* Pd2PtSn (space group P4/mmm): RPA@r2SCAN ΔH_mix relative to Pt₃Sn (Pm-3m) and Pd₃Sn (Pm-3m) -20.56 meV atom⁻¹